DFT results

BaAu2SnO2Se2 (space group C2) by MACE-MPA-0 (machine-learned potential) (remark: doubtful: it relaxed to a cell whose proportions differ from the given one's by over 8%) => volume of the unit cell (16 atoms) 415.5 Å³
Cd2TiSiO6 (space group Fm-3m) by r2SCAN => volume of the conventional unit cell (Z = 4) 405.9 Å³
rhombohedral Mg2Rh3Sb2 (space group No. 160) by r2SCAN => unit cell volume (hexagonal axes) 363.7 Å³, number of atoms in the cell 21
cubic MgZnIn2F6 (space group No. 225) by PET-MAD-S 1.6 (machine-learned potential) => volume of the conventional unit cell (40 atoms) 550.2 Å³, volume per atom 13.75 Å³
orthorhombic YScNi2 (space group No. 38) by r2SCAN => unit cell volume (8 atoms) 145.9 Å³
Mo2Sn3Si (space group Fmm2) by PBEsol => conventional cell volume 456.7 Å³, number of formula units Z 4
CeAc2NiO6 (space group C2/m) by r²SCAN+U => unit cell volume 295.8 Å³, number of atoms in the cell 20
tetragonal BaZnAsF (space group No. 129) by SevenNet-0 (machine-learned potential) => unit cell volume 177.1 Å³, number of formula units Z 2, volume per atom 22.14 Å³
tetragonal BaSi4 (space group No. 139) by MACE-MPA-0 (machine-learned potential) => conventional cell volume (10 atoms) 215.5 Å³, volume per atom 21.55 Å³
trigonal HgZn5S6 (space group No. 156) by Stillinger-Weber (force field) => cell volume V 247.5 Å³, number of formula units Z 1
rhombohedral YScSe3 (space group No. 161) by r2SCAN => unit cell volume (hexagonal axes, 30 atoms) 792.3 Å³
rhombohedral SnGe5N8 (space group No. 166) by rev-vdW-DF2 => unit cell volume (hexagonal axes) 462.4 Å³, number of formula units Z 3, volume per atom 11.01 Å³
Ba2V3RuAs4 (space group C2/m) by r2SCAN => unit cell volume 873.2 Å³, number of formula units Z 4
trigonal ordered Cd0.5Zn0.5Te (space group No. 156) by PET-OMAD-S (machine-learned potential) => cell volume 124.3 Å³, number of atoms in the cell 4
lonsdaleite (C) (space group P63/mmc) by AM05 => volume of the conventional unit cell 22.87 Å³, number of atoms in the cell 4
PtIrGeSi (space group Pm) by r2SCAN => unit cell volume (Z = 2) 122.4 Å³
KPtSi (space group Pnma) by PBEsol => conventional cell volume 333.4 Å³, number of formula units Z 4
aluminum antimonide (AlSb) by LAK => conventional cell volume 246.2 Å³, number of atoms in the cell 8
monoclinic NaTlCdTe2 (space group No. 12) by r2SCAN => unit-cell volume 681.3 Å³, number of atoms in the cell 20
monoclinic Bi2Sb (space group No. 12) by PBEsol => unit-cell volume (12 atoms) 395.3 Å³
tetragonal CaB2C (space group No. 135) by r2SCAN => unit cell volume (Z = 8) 353.9 Å³
trigonal Ge2S3Se (space group No. 156) by PBE+D3(BJ) => unit-cell volume 120.2 Å³, number of formula units Z 1
Ca3Mg6Sb2NAs3 (space group P31m) by PBEsol => conventional cell volume (Z = 1) 355.9 Å³
orthorhombic perovskite strontium hafnate (space group No. 62) by r2SCAN => cell volume V 273.0 Å³, number of atoms in the cell 20